Computed values

Crystal  Space group  Theory  Remark  Result
cubic ZrNH  F4̄3m  PBEsol  without LO-TO splitting  ω_max(Γ) 1139 cm⁻¹
amorphous Zn-doped SiO₂ (23 cation % Zn)  -  r²SCAN+rVV10  a learned potential made the glass; the cells have voids; this method failed its lab check; its conductivities tend to be low  kAF (T = 600 K) 0.955 W/m-K
orthorhombic NbWSbP  Imm2  r2SCAN  -  bulk resistivity at room temperature 26.1 μΩ-cm
MgGa2SiN4  I-42m  r2SCAN  -  wavenumber ν̃ of the most intense IR line 621 cm⁻¹; intensity of the strongest IR band 2469 km/mol; combined IR intensity of all vibrational modes 7789 km/mol; frequency of the highest polar LO mode 923 cm⁻¹